Crystal; Symmetry; Method; Static permittivity
Br3ClHgNa2; Amm2; r2SCAN; 7.6
AgInGeS4; I-4; r2SCAN; 9.2
KAgO2 (potassium silver oxide); C2/c; r2SCAN; 6.2
CaTiTeO6; P312; r2SCAN; 13.7
MgFeGe2O6; C2/c; r²SCAN+U, with HSE06's ε∞; 8.5
ilmenite-type O3SnTi; R-3; r²SCANh; 20.4
BiScSe3; R3m; r²SCAN and r²SCAN+rVV10; 28.7
AsIrTe; P2_13; r2SCAN; 21.6